Simulation summary

compound; symmetry; theory; remark; total spin moment per formula unit [μB]
CuFe3Zr2; P63/mmc; DFT-r2SCAN; -; 0.00
WTc2O7; I-4m2; SCAN; -; 0.00
Cr3AsF12; Im-3m; DFT-r2SCAN; another spin order may be lower; 2.99
Ta3KO5F6; R32; DFT-r2SCAN; -; 0.00
PbNi3Cs2F12; R-3m; DFT-r2SCAN; another spin order may be lower; 2.00
CdBiSr2O6; P21/c; DFT-r2SCAN; -; 1.0
MgSc3Rh4Te4; P-43m; r2SCAN+rVV10; -; 0.00
TiPbCa2O6; R3; DFT-r2SCAN; -; 0.00
YCu3I6; Pmn21; r2SCAN+rVV10; -; 0.00
BaGe2Te5; I-42m; r2SCAN+rVV10; -; 0.00
CoFeTi2Sb2; R3m; BEEF-vdW; -; 0.92
TaCo4Cu; F-43m; DFT-PBEsol; doubtful; 2.69
ZnBaGe; Pnma; DFT-r2SCAN; -; 0.00
Ti2Zr5N6H2; R-3m; DFT-r2SCAN; -; 0.00
RhNi2Ca2; Immm; DFT-r2SCAN; -; 0.00
Ta3AlSr2O11; R-3c; DFT-r2SCAN; -; 0.00